r2SCAN run on SrTa4O11 (P6322) finished: phonon entropy at 50 K = 24 J/(mol K), phonon entropy at 100 K = 82 J/(mol K), phonon entropy at 200 K = 206 J/(mol K), phonon entropy at 298 K = 314 J/(mol K), phonon entropy at 600 K = 550 J/(mol K), phonon entropy at 1000 K = 744 J/(mol K)
r2SCAN run on Ga9Tl3O2S13 (#174) finished: phonon entropy at 50 K = 167 J/(mol K), phonon entropy at 100 K = 362 J/(mol K), phonon entropy at 200 K = 670 J/(mol K), phonon entropy at 298 K = 894 J/(mol K), phonon entropy at 600 K = 1334 J/(mol K), phonon entropy at 1000 K = 1671 J/(mol K)
r2SCAN run on tetragonal yttrium oxychloride (YOCl) (#129) finished: phonon entropy at 50 K = 6.0 J/(mol K), phonon entropy at 100 K = 22.2 J/(mol K), phonon entropy at 200 K = 53.4 J/(mol K), phonon entropy at 298 K = 77.4 J/(mol K), phonon entropy at 600 K = 125.4 J/(mol K), phonon entropy at 1000 K = 162.6 J/(mol K)
r2SCAN+U run on Cr2F5 (chromium(II,III) fluoride) (#15) finished: phonon entropy at 50 K = 11.9 J/(mol K), phonon entropy at 100 K = 43.4 J/(mol K), phonon entropy at 200 K = 107.1 J/(mol K), phonon entropy at 298 K = 159.6 J/(mol K), phonon entropy at 600 K = 268.1 J/(mol K), phonon entropy at 1000 K = 354.2 J/(mol K)